compound  space group  functional  remark  energy relative to the composition-weighted average of PuOF and PuSF in their P4/nmm forms [meV/atom]
Pu$_{4}$S$_{3}$OF$_{4}$  I$\bar{4}$2m  PBEsol  doubtful: the cell and its end members may not have kept one structure  70.58